RbOsF6 (#166) / PET-OMat-S (machine-learned potential) / unit cell volume (hexagonal axes): 432.2 Å³ / number of atoms in the cell: 24